Computed values

DFT (r2SCAN) predicts that lead fluoride (space group Fm3̄m, cubic) has a magnetic moment of 0.00 μB per atom.
DFT (r2SCAN) gives K₂O₉Ta₂W (space group Cm, monoclinic) a magnetic moment of 0.00 μB per atom.
r2SCAN+D4 gives Si2H6Te (space group Pmn21) a magnetic moment of 0.00 μB per atom.
DFT (r2SCAN) gives B₂BeN₂ (space group P3m1, trigonal) a magnetic moment of 0.00 μB per atom.
r2SCAN+rVV10 gives Sr3Ga2F8 (space group I4/mmm) a magnetic moment of 0.00 μB per atom.
r2SCAN+rVV10 predicts that K4Ba2As2O (space group I4/mmm) has a magnetic moment of 0.00 μB per atom.
DFT-PBEsol gives IrK₄O₆Ru (space group C2, monoclinic) a magnetic moment of 0.12 μB per atom.
r2SCAN+rVV10 predicts that Cs₂F₆Pd (space group P3̄m1, trigonal) has a magnetic moment of 0.00 μB per atom.
DFT (r2SCAN) predicts that Co₂CuGe (space group I4/mmm, tetragonal) has a magnetic moment of 0.00 μB per atom.
DFT (r2SCAN) gives Ba6PdPt (space group R-3) (remark: the magnetic order is undecided) a magnetic moment of 0.00 μB per atom.
DFT-PBEsol gives Cs₂Cu₃Se₃ (space group Cm, monoclinic) a magnetic moment of 0.00 μB per atom.
r2SCAN+rVV10 predicts that Bi₃K₄Pb₃Se₁₀ (space group C2/m, monoclinic) (remark: the magnetic order is undecided) has a magnetic moment of 0.04 μB per atom.
HSE06+D3 gives cobalt oxyhydroxide (space group R3m, rhombohedral) a magnetic moment of 0.00 μB per atom.
DFT-PBE predicts that LiO₄RbW (space group I4̄, tetragonal) has a magnetic moment of 0.00 μB per atom.
DFT (r2SCAN) predicts that lithium digermanate (space group Pmn2₁, orthorhombic) has a magnetic moment of 0.00 μB per atom.
DFT (r2SCAN) gives Cd₂LiZr (space group Fm3̄m, cubic) a magnetic moment of 0.00 μB per atom.
DFT-PBE predicts that Cl₆CrCsTi (space group Imma, orthorhombic) has a magnetic moment of 0.56 μB per atom.
DFT (r2SCAN) gives GdLaPb (space group P6₃/mmc, hexagonal) a magnetic moment of 2.99 μB per atom.
DFT-PBEsol predicts that LaCu2Al2 (space group I4/mmm) has a magnetic moment of 0.00 μB per atom.
DFT (r2SCAN) predicts that Rb3IrF6 (space group P21/c) has a magnetic moment of 0.00 μB per atom.
DFT (r2SCAN) gives RbTe₄Tl₃ (space group C2, monoclinic) a magnetic moment of 0.00 μB per atom.
DFT (r2SCAN) predicts that HNbO₆W (space group P1, triclinic) has a magnetic moment of 0.00 μB per atom.
DFT (r2SCAN) predicts that AgLi₂NbO₄ (space group Cmcm, orthorhombic) has a magnetic moment of 0.00 μB per atom.
r2SCAN+rVV10 gives Rb8As2Te9 (space group P-1) a magnetic moment of 0.00 μB per atom.
r2SCAN+U+rVV10 predicts that F₄FeK₂ (space group I4/mmm, tetragonal) has a magnetic moment of 0.00 μB per atom.
hybrid DFT (HSE06) gives BaCaO₆Sr₄ (space group C2/m, monoclinic) a magnetic moment of 0.00 μB per atom.
DFT (r2SCAN) gives H₂Rh₂Zn (space group I4/mmm, tetragonal) a magnetic moment of 0.00 μB per atom.
HSEsol gives Cl₉Cs₄I₃Sb₂ (space group P4/nmm, tetragonal) a magnetic moment of 0.00 μB per atom.
DFT (r2SCAN) gives NaLiSi3O7 (space group C2221) a magnetic moment of 0.00 μB per atom.
DFT (r2SCAN) predicts that BaNaO₆Os₂ (space group P4/mmm, tetragonal) has a magnetic moment of 0.00 μB per atom.
DFT (r2SCAN) gives bismuth nickelate (space group R3c, rhombohedral) a magnetic moment of 0.00 μB per atom.
optB86b-vdW gives BrITe (space group P2₁/c, monoclinic) a magnetic moment of 0.00 μB per atom.